Calculated properties

With r²SCAN with HSE06 band edges, we obtain for H_i in Mg3TeO6 (space group R3, #146) a transition level above valence band (+1/0) of 4.16 eV, a transition level below conduction band (+1/0) of 0.88 eV, a transition level above valence band (0/-1) of 4.24 eV and a transition level below conduction band (0/-1) of 0.80 eV.

Calculations on a Se_S-F_S pair in molybdenite (MoS2) (space group P6_3/mmc, #194) with DFT-r2SCAN (remark: F_S–Se_S(0) has its parts in two layers; F_S–Se_S(-1) has its parts in two layers) yield a transition level above valence band (0/-1) of 1.03 eV.

With DFT-HSE06, we obtain for N_O in BaGaBO3F2 (space group P6_3/m, #176) a transition level above valence band (0/-1) of 3.15 eV and a transition level below conduction band (0/-1) of 4.06 eV.

With DFT-HSE06, we obtain for Sb vacancy in Rb3Sb2Br9 (space group P21/c) (site 4e at 0.32 0.51 0.15) (remark: further charges may be stable) a transition level above valence band (-1/-3) of 1.26 eV and a transition level below conduction band (-1/-3) of 1.50 eV.

With DFT-HSE06, we obtain for Mg_i in MgSeO4 (space group Cmcm, #63) (remark: further charges may be stable) a transition level above valence band (+2/+1) of 3.39 eV, a transition level below conduction band (+2/+1) of 1.95 eV, a transition level above valence band (+1/0) of 3.43 eV and a transition level below conduction band (+1/0) of 1.91 eV.

Calculations on V_Cd in Cd4SeS3 (space group Pmn2_1, #31) (Wyckoff position 2a (0, 0.16, 0)) with DFT-HSE06 (remark: further charges may be stable) yield a transition level above valence band (+2/0) of 0.77 eV, a transition level below conduction band (+2/0) of 1.27 eV, a transition level above valence band (0/-2) of 0.93 eV and a transition level below conduction band (0/-2) of 1.11 eV.

Calculations on S_F in PdF4 (space group Fdd2, #43) (on the 16b lattice site at 0.11, 0.09, 0.78) with DFT-HSE06 yield a transition level above valence band (+1/0) of 1.57 eV, a transition level below conduction band (+1/0) of 1.41 eV, a transition level above valence band (0/-1) of 2.72 eV and a transition level below conduction band (0/-1) of 0.26 eV.

With DFT-HSE06, we obtain for Nb_Mo in MoIn6O12 (space group R-3, #148) a transition level above valence band (+1/-1) of 1.15 eV and a transition level below conduction band (+1/-1) of 2.52 eV.

With DFT-HSE06, we obtain for H vacancy in C22H24N4O4Zn (space group P-1) (site 2i at 0.35 0.5 0.93) a transition level above valence band (+1/0) of 2.28 eV, a transition level below conduction band (+1/0) of 0.59 eV, a transition level above valence band (0/-1) of 2.60 eV and a transition level below conduction band (0/-1) of 0.26 eV.

With DD-RSH-CAM, we obtain for interstitial H in TiSiO4 (space group F-43m) a transition level above valence band (+1/0) of 5.19 eV, a transition level below conduction band (+1/0) of 4.29 eV, a transition level above valence band (0/-1) of 8.19 eV and a transition level below conduction band (0/-1) of 1.29 eV.

With DD-RSH-CAM, we obtain for S_N in Mo2Sr5N7 (space group P-1, #2) (Wyckoff position 2i (0.47, 0.35, 0.42)) (remark: further charges may be stable) a transition level above valence band (+1/0) of 1.82 eV and a transition level below conduction band (+1/0) of 0.84 eV.

With DFT-HSE06, we obtain for Sn on Bi's site in DyNiBi (space group F-43m) (remark: 4f levels left out) a transition level above valence band (0/-1) of 0.01 eV and a transition level below conduction band (0/-1) of 0.30 eV.

With r²SCAN with HSE06 band edges, we obtain for interstitial Ge in Zr3GeO8 (space group I-42m) (remark: further charges may be stable) a transition level above valence band (-2/-4) of 5.03 eV and a transition level below conduction band (-2/-4) of 0.69 eV.

With DFT-HSE06, we obtain for Al_Zn in Bi6ZnO15P2 (space group C2, #5) (remark: further charges may be stable) a transition level above valence band (+1/-1) of 3.92 eV and a transition level below conduction band (+1/-1) of 0.14 eV.

Calculations on B vacancy in Ba2Sc2(B2O5)(BO3)2 (space group C2/c) (site 8f at 0.05 0.33 0.91) with DFT-HSE06 yield a transition level above valence band (+2/+1) of 0.27 eV, a transition level below conduction band (+2/+1) of 5.05 eV, a transition level above valence band (+1/0) of 1.66 eV, a transition level below conduction band (+1/0) of 3.66 eV, a transition level above valence band (0/-1) of 2.34 eV and a transition level below conduction band (0/-1) of 2.98 eV.

Calculations on F_O in SrO3 (space group Aea2, #41) (on the 8b lattice site at 0.12, 0.14, 0.62) with DD-RSH-CAM (remark: further charges may be stable) yield a transition level above valence band (0/-1) of 3.11 eV and a transition level below conduction band (0/-1) of 4.20 eV.